## Sc₂AgGa₃ (P3m1)
r2SCAN results
enthalpy of formation: -0.56 eV atom⁻¹

## SrSb₂Te₄ (P2₁/m)
r2SCAN results
enthalpy of formation: -0.60 eV atom⁻¹

## Ba4AsTe3 (Pm-3m)
WC results
enthalpy of formation: -1.49 eV atom⁻¹

## Mn₂Fe (Cmcm)
r2SCAN results
enthalpy of formation: 0.04 eV atom⁻¹

## Pb4CdTe5 (I4/m)
BLYP results
enthalpy of formation: -0.42 eV atom⁻¹

## Fe₃Ni₆Rh (P2₁/m)
r2SCAN results
enthalpy of formation: -0.07 eV atom⁻¹

## WPtAg (P4/nmm)
r2SCAN+D3(BJ)-ATM+SOC results
enthalpy of formation: -0.10 eV atom⁻¹

## CsBaCaH₃S (P4/nmm)
r2SCAN results
enthalpy of formation: -0.88 eV atom⁻¹